crystal	space group	system	method	result
Fm-3m Pt(110) on I-42m V3S(110)	-	-	r2SCAN+rVV10	separation work 4.25 J/m²; shortest interatomic distance across the interface 2.40 angstrom; ΔΦ (film relative to the substrate) 1.82 eV
Pd8GeSb2	Immm, No. 71	-	r²SCAN	real part ε1 of the complex permittivity for 633 nm light -6.7; imaginary dielectric function ε2(633 nm) 19
Sc6MnNi	Imm2, No. 44	-	r²SCAN	maximum magnetic moment on an individual atom 3.90 μB; saturation magnetisation μ_0M_s 0.00 T; magnitude of the spin polarization at the Fermi level 0.00 %; ferromagnetic stabilization energy relative to the lowest competing magnetic order -12 meV per magnetic atom
Nb3SeI6Br	P3m1, No. 156	-	r2SCAN+rVV10	principal component of the electric field gradient at the bromine site -14.0 ×10²¹ V/m²; Br quadrupolar asymmetry parameter ηQ 0.00; size of the Br NMR quadrupolar coupling CQ 104 MHz; highest nuclear quadrupole resonance frequency of bromine 52.2 MHz
indium gallium zinc oxide	P2/m, No. 10	indium–oxygen divacancy (Vac_In–Vac_O), ordered alloy	r²SCAN	association energy (energy cost of separating the pair) for (Vac_In–Vac_O)[0] formed from Vac_In[2-] + Vac_O[2+] 2.24 eV; association energy (energy cost of separating the pair) for (Vac_In–Vac_O)[-] formed from Vac_In[3-] + Vac_O[2+] 2.64 eV
CeCr(BO3)2	R-3, No. 148	temperature: 600 K	r2SCAN+U	50% quantile of the κL-weighted phonon frequency distribution 65 cm^-1; 90% quantile of the κL-weighted phonon frequency distribution 285 cm^-1
hexagonal Si3N4(10-10)/tetragonal SrHBr(001) heterostructure	-	-	r2SCAN+rVV10 with HSE06 band edges	band offset VBM(film) − VBM(substrate) -0.697 eV; band offset CBM(film) − CBM(substrate) 0.317 eV
La2RhPtZn4	Amm2, No. 38	-	r²SCAN	shear modulus μ 22.7 GPa; elastic modulus 61.9 GPa; Poisson's ratio σ 0.37; D_calc 8.72 g/cm3; bulk modulus 70.8 GPa; universal anisotropy index A^U 7.7
GdTe2	P4/nmm	(100) surface, 8.8 Å film	HSE06	surface EA 4.51 eV
magnesium indium selenide	I-4, No. 82	-	optPBE-vdW	atomic volume 29.6 Å^3/atom
NiVO4	P2/c, No. 13	under uniaxial strain of -2.25% in the [010] direction	PBEsol+DMFT	largest lasting magnetic moment of any d shell in the paramagnetic regime 0.837 μB; maximum instantaneous local moment of a d shell 1.397 μB; quasiparticle mass enhancement 1/Z 3.202
Tb3O2(SeO3)2Cl	Pnma	-	r²SCAN	electron effective mass me* along the a direction 2.4 m₀; me*[001] 4.5 m₀; electron effective mass along b 4.9 m₀
La3NpO4Cl4	P4mm	-	r²SCAN	atomic volume 19.4 Å^3/atom
Y4GeS3 (01-18) surface	R-3m, No. 166	-	r2SCAN+rVV10	workfunction 2.90 eV
ordered ZnS0.25Se0.25Te0.5	P3m1, No. 156	-	PBEsol	lowest optical phonon frequency at Γ (imaginary shown as negative) 34.62 cm^-1; directionally averaged lattice thermal conductivity κL at 300 K 7.626 W/m-K; phonon thermal conductivity perpendicular to the c-axis at 300 K 8.202 W/m-K; lattice thermal conductivity κL along c at 300 K 6.473 W/m-K; average κL at 300 K (isotopically pure) 7.862 W/m-K
PtSnS4	C2/m	-	r2SCAN with spin–orbit coupling	carrier concentration n = p in the undoped material at 900 K 5.3e+16 cm⁻³